Computed values

- hcp Pt [#194]: r²SCAN energy above the convex hull 62 meV/atom, atomisation energy per atom 5.62 eV per atom, total density of states (TDOS) at EF 1.56 per eV per atom, γ_bare 3.69 mJ/(mol K²), mass per unit volume 21.02 g cm⁻³, formation energy per atom including spin-orbit coupling 0.055 eV per atom [experiment: Pt (Fm-3m): Sommerfeld coefficient = 6.72 mJ/(mol K²), density = 21.4 g/cm³ (at STP); Pt (fcc, Fm-3m): cohesive energy = 564 kJ/mol, or 5.85 eV per atom (0 K)]
- HfV3Cd2C2 [#156]: PBEsol+DMFT coefficient of the T-linear term in the electronic heat capacity 20.672 mJ/(mol K²)
- Sc6PdSb2 [P-62m]: r²SCAN energy above the convex hull 28 meV/atom, atomisation energy per atom 4.50 eV per atom, total density of states (TDOS) at EF 0.72 per eV per atom, γ_bare 15.21 mJ/(mol K²), mass per unit volume 5.06 g cm⁻³, formation energy per atom including spin-orbit coupling -0.791 eV per atom
- K2AgAs [#63]: r2SCAN+rVV10 vibrational entropy S_vib at T = 50 K 29.2 J/(mol K), vibrational entropy S_vib at T = 100 K 75.2 J/(mol K), vibrational entropy S_vib at T = 200 K 136.8 J/(mol K), vibrational entropy S_vib at T = 298 K 174.8 J/(mol K), vibrational entropy S_vib at T = 600 K 243.6 J/(mol K), vibrational entropy S_vib at T = 1000 K 294.4 J/(mol K)
- Rb2SnTe4 [#62], element: Rb: r2SCAN+rVV10, harmonic, at constant volume harmonic heat capacity at 298 K by r2SCAN 171.5 J/(mol K)
- Ba4SrAg [#11]: r²SCAN energy above the convex hull 40 meV/atom, atomisation energy per atom 2.20 eV per atom, total density of states (TDOS) at EF 0.77 per eV per atom, γ_bare 10.80 mJ/(mol K²), mass per unit volume 3.74 g cm⁻³
- Ca5In4Sb5 [#104]: r2SCAN+rVV10 energy above the convex hull 88 meV/atom, atomisation energy per atom 3.30 eV per atom, total density of states (TDOS) at EF 0.60 per eV per atom, γ_bare 19.7 mJ/(mol K²), mass per unit volume 5.18 g cm⁻³, formation energy per atom including spin-orbit coupling -0.759 eV per atom
- BaSbF7 [#2]: r²SCAN Cv (T = 50 K) 54.0 J/(mol K), Cv (T = 100 K) 106.2 J/(mol K), Cv (T = 200 K) 161.1 J/(mol K), Cv (T = 298 K) 187.2 J/(mol K), Cv (T = 600 K) 213.3 J/(mol K), Cv (T = 1000 K) 220.5 J/(mol K)
- Sc5Ru4Hg [#123]: r²SCAN energy above the convex hull 2 meV/atom, atomisation energy per atom 5.18 eV per atom, total density of states (TDOS) at EF 0.58 per eV per atom, γ_bare 13.6 mJ/(mol K²), mass per unit volume 7.96 g cm⁻³, formation energy per atom including spin-orbit coupling -0.612 eV per atom
- Ti6IrAu [#200]: r²SCAN energy above the convex hull 3 meV/atom, atomisation energy per atom 5.33 eV per atom, total density of states (TDOS) at EF 0.73 per eV per atom, γ_bare 13.76 mJ/(mol K²), mass per unit volume 8.72 g cm⁻³, formation energy per atom including spin-orbit coupling -0.520 eV per atom
- Na2CdRh2O6 [#12]: r²SCAN energy above the convex hull 71 meV/atom, atomisation energy per atom 4.02 eV per atom, total density of states (TDOS) at EF 0.37 per eV per atom, γ_bare 9.7 mJ/(mol K²), mass per unit volume 5.58 g cm⁻³
- VSi2 [#22], spin-orbit: if heavy: r2SCAN with the coupling to phonons r2SCAN electronic specific heat coefficient γ, including any spin-orbit correction 4.66 mJ/(mol K²) [experiment: VSi2 (P6222): Sommerfeld coefficient = 6.06 mJ/(mol K²) (low-temperature specific heat)]
- Y4Mg3Au10 [Cmce]: r²SCAN energy above the convex hull 0.0 meV/atom, atomisation energy per atom 4.12 eV per atom, total density of states (TDOS) at EF 0.43 per eV per atom, γ_bare 17.3 mJ/(mol K²), mass per unit volume 11.62 g cm⁻³, formation energy per atom including spin-orbit coupling -0.854 eV per atom
- CoPtRuO6 [#163]: r2SCAN+U energy above the convex hull 88 meV/atom, total density of states (TDOS) at EF 0.48 per eV per atom, γ_bare 10.26 mJ/(mol K²), mass per unit volume 7.80 g cm⁻³, formation energy per atom including spin-orbit coupling -0.956 eV per atom
- SrGa2Al2 [#139]: r²SCAN energy above the convex hull 0.0 meV/atom, atomisation energy per atom 3.37 eV per atom, total density of states (TDOS) at EF 0.27 per eV per atom, γ_bare 3.20 mJ/(mol K²), mass per unit volume 4.46 g cm⁻³
- ordered Mg0.5Hg0.5Te [#160]: r2SCAN+rVV10 vibrational entropy S_vib at T = 50 K 22.6 J/(mol K), vibrational entropy S_vib at T = 100 K 44.2 J/(mol K), vibrational entropy S_vib at T = 200 K 73.4 J/(mol K), vibrational entropy S_vib at T = 298 K 92.2 J/(mol K), vibrational entropy S_vib at T = 600 K 126.4 J/(mol K), vibrational entropy S_vib at T = 1000 K 151.6 J/(mol K)
- Pd7BiSb2 [I4/mmm]: r²SCAN energy above the convex hull 71 meV/atom, atomisation energy per atom 3.94 eV per atom, total density of states (TDOS) at EF 0.58 per eV per atom, γ_bare 13.7 mJ/(mol K²), mass per unit volume 10.75 g cm⁻³, formation energy per atom including spin-orbit coupling -0.305 eV per atom
- Cu2ZrSb2O4Se2 [#139]: r²SCAN energy above the convex hull 101 meV/atom, atomisation energy per atom 4.62 eV per atom, total density of states (TDOS) at EF 0.008 per eV per atom, γ_bare 0.20 mJ/(mol K²), mass per unit volume 6.99 g cm⁻³, formation energy per atom including spin-orbit coupling -1.428 eV per atom
- NiMn2Se5 [Cmcm]: r2SCAN+rVV10 energy above the convex hull 85 meV/atom, atomisation energy per atom 3.70 eV per atom, total density of states (TDOS) at EF 0.31 per eV per atom, γ_bare 5.76 mJ/(mol K²), mass per unit volume 5.62 g cm⁻³
- Cs3AuTe2 [R-3c]: r2SCAN+rVV10 Cv (T = 50 K) 112.2 J/(mol K), Cv (T = 100 K) 136.8 J/(mol K), Cv (T = 200 K) 145.8 J/(mol K), Cv (T = 298 K) 148.2 J/(mol K), Cv (T = 600 K) 149.4 J/(mol K), Cv (T = 1000 K) 149.4 J/(mol K)
- Hf2IrCu [#11]: r²SCAN energy above the convex hull 0.0 meV/atom, atomisation energy per atom 6.60 eV per atom, total density of states (TDOS) at EF 0.47 per eV per atom, γ_bare 4.40 mJ/(mol K²), mass per unit volume 14.54 g cm⁻³, formation energy per atom including spin-orbit coupling -0.667 eV per atom
- Sc2Nb3Si4 [Pnma]: r²SCAN energy above the convex hull 0.0 meV/atom, atomisation energy per atom 5.98 eV per atom, total density of states (TDOS) at EF 0.33 per eV per atom, γ_bare 6.93 mJ/(mol K²), mass per unit volume 5.28 g cm⁻³
- LaTh3N4 [#65], element: Th: PBEsol, harmonic ratio of upper to lower edge frequency of the lowest phonon band gap (PBEsol, 1 if no gap) 1.18, PBEsol zero-point energy 40.8 meV/atom, PBEsol vibrational entropy S_vib at 298 K 229.6 J/(mol K), PBEsol thorium phonon band center 113 cm^-1, mean force constant of Th (PBEsol) 193 N/m, Th RMS thermal displacement per Cartesian direction at 0 K from PBEsol 0.0267 Å
- Rh5PtGa6 [#71]: r²SCAN energy above the convex hull 39 meV/atom, atomisation energy per atom 4.85 eV per atom, total density of states (TDOS) at EF 0.29 per eV per atom, γ_bare 8.0 mJ/(mol K²), mass per unit volume 11.35 g cm⁻³, formation energy per atom including spin-orbit coupling -0.677 eV per atom